DFT results

When In₇P₂AsSb₄ (space group R3m, No. 160) is calculated with PET-OMAD-S (machine-learned potential), the volume of the unit cell (hexagonal axes, 42 atoms) is 1298 Å³ and the volume per atom is 30.90 Å³. We ran PET-OMat-S (machine-learned potential) on NdCuAl (space group P-62m) and found that its unit cell volume is 185.9 Å³ and its number of atoms in the cell is 9. We ran DFT (PBEsol) on NbW₃ (space group P4/mmm, No. 123) and found that its unit cell volume is 64.32 Å³ and its number of atoms in the cell is 4. We ran DFT (PBEsol) on Zr6PtPd (space group I4/mmm) and found that its conventional cell volume is 319.5 Å³ and its number of formula units Z is 2. We ran DFT (PBE) on NiAg₃In₈ (space group P422, No. 89) and found that its unit cell volume is 266.6 Å³ and its number of formula units Z is 1. We ran DFT (PBEsol) on Sc₂InN₃ (space group C2/m, No. 12) and found that its cell volume V is 280.1 Å³, its number of atoms in the cell is 24 and its volume per atom is 11.67 Å³. When NaCaMnBr₆ (space group P312, No. 149) is calculated with r2SCAN+U+rVV10, the unit cell volume is 265.1 Å³ and the number of formula units Z is 1. When RbGd₂F₇ (space group Aem2, No. 39) is calculated with DFT (PBE), the cell volume V is 604.0 Å³ and the number of atoms in the cell is 40. When In₃AlAs₂Sb₂ (space group P3m1, No. 156) is calculated with DFT (r2SCAN), the conventional cell volume is 242.3 Å³ and the number of formula units Z is 1. We ran DFT (PBEsol) on Li2Ga2S2TeSe (space group C2) and found that its unit cell volume (16 atoms) is 360.7 Å³. When ZrTi₂Te₆ (space group P3̄1m, No. 162) is calculated with rev-vdW-DF2, the cell volume is 251.8 Å³, the number of formula units Z is 1 and the volume per atom is 27.97 Å³. When In₂BAs₃ (space group P3m1, No. 156) is calculated with SevenNet-0 (machine-learned potential), the volume of the conventional unit cell (6 atoms) is 142.5 Å³. When NaFeTiO4 (space group Pnma) is calculated with PBE+U, the cell volume (Z = 4) is 319.8 Å³. When ScYO₃ (space group P2₁/m, No. 11) is calculated with DFT (PBEsol), the cell volume V is 137.9 Å³, the number of formula units Z is 2 and the volume per atom is 13.79 Å³. When Ni₄₅IrTe₃₂ (space group Pm, No. 6) is calculated with DFT (r2SCAN), the conventional cell volume is 1391 Å³ and the number of formula units Z is 1. We ran DFT (r2SCAN) on AgAuSn₄ (space group P4/mmm, No. 123) and found that its unit-cell volume is 152.8 Å³ and its number of atoms in the cell is 6. When Hf₅TaW₂C₈ (space group P2/m, No. 10) is calculated with MACE-MPA-0 (machine-learned potential), the unit cell volume is 187.3 Å³ and the number of atoms in the cell is 16. When NbP (space group I4₁md, No. 109) is calculated with MACE-MPA-0 (machine-learned potential), the volume of the conventional unit cell (8 atoms) is 124.3 Å³ and the volume per atom is 15.54 Å³. We ran GFN1-xTB (tight binding) on BN (space group P6₃/mmc, No. 194) and found that its cell volume (Z = 2) is 22.56 Å³. When ZrCu (space group Pm3̄m, No. 221) is calculated with DFT (PBE), the conventional cell volume (Z = 1) is 35.04 Å³. When TiBiS₂ (space group P6̄m2, No. 187) is calculated with hybrid DFT (HSE06), the unit cell volume is 86.61 Å³ and the number of atoms in the cell is 4. We ran hybrid DFT (HSE06) on CaSn₂Ge₂O₉ (space group C2, No. 5) and found that its conventional cell volume is 380.3 Å³, its number of atoms in the cell is 28 and its volume per atom is 13.58 Å³. We ran PBE+D3 on Sr-åkermanite (Sr₂MgSi₂O₇) and found that its unit cell volume is 333.1 Å³ and its number of formula units Z is 2. We ran DFT (PBEsol) on Sc₄S₂SeTe₃ (space group Imm2, No. 44) and found that its volume of the conventional unit cell is 460.2 Å³, its number of formula units Z is 2 and its volume per atom is 23.01 Å³.